First-principles data

[r2SCAN+rVV10] GdSI (Pmmn): energy above the hull (EAH) = 14 meV per atom, crystal binding energy relative to isolated atoms = 4.97 eV/atom, ρ = 5.02 g/cm3, energy of formation including the spin-orbit interaction = -2.022 eV/atom [observed: GdSI (hexagonal, P-6): density = 4.98 g/cm³ (X-ray density)]
[r²SCAN] strontium iridium niobium oxide (Sr2IrNbO6) (Fm-3m, no. 225): per-atom electron population of the occupied Ir(5d) states = 7.0, band center ε_5d − E_VBM of occupied Ir states = -3.14 eV, per-atom electron population of the occupied Nb(4d) states = 2.7, band center ε_4d − E_VBM of occupied Nb states = -5.82 eV, per-atom electron population of the occupied O(2p) states = 5.1, band center ε_2p − E_VBM of occupied O states = -4.72 eV
[r2SCAN+SOC] MoRh6Sn intermetallic (P4/mmm, no. 123): electronic DOS in a window of about ±0.2 eV centered on the Fermi energy = 0.640 states/eV per atom
[GGA-PBEsol] Pb3HgSe2Te2 (P3m1, no. 156): cell volume per atom = 38.8 Å³/atom
[r²SCAN] zirconium ruthenium germanide (Zr6RuGe2) (P-62m, no. 189): CIELAB lightness L* = 77, a* = -1, b* value = 1, CIE 1976 a,b chroma = 1
[r²SCAN] Sc2GaSi (Amm2): resistivity × MFP, worst axis = 41.4 ×10⁻¹⁶ Ω m²
[r²SCAN] Fe6SiB2 (Immm, no. 71): ΔH_f = -0.18 eV/atom
[r²SCAN] Er2ZnS4 (Pnma): m_e*[010] = 0.37 m0, electron mass parallel to the a-axis = 0.69 m0, conduction-band effective mass along c = 2.2 m0